Task: estimate the r²SCAN result for GaPt3B (#155).
Answer: intraband plasma energy at the r2SCAN level 3.23 eV, r2SCAN resistivity of a square wire of width 8 nm at 300 K 49.4 μΩ-cm, phonon-limited resistivity at 77 K from the Ziman formula (r2SCAN) 10.70 μΩ-cm, τ_Drude(300 K) 9.1 fs, phonon-limited temperature coefficient of resistivity α (r2SCAN, 300 K) 0.357 % per K and resistivity anisotropy ρ_max/ρ_min (r2SCAN) 2.05

Task: estimate the the bands' velocities (r2SCAN, with PBEsol's spin-orbit correction) result for Be2PtRu (#225).
Answer: intraband plasma energy at the r2SCAN level 7.66 eV

Q: What does the bands' velocities (r2SCAN, with PBEsol's spin-orbit correction) give for Ta3S2 (I4/mmm)?
A: The intraband plasma energy at the r2SCAN level is 4.18 eV.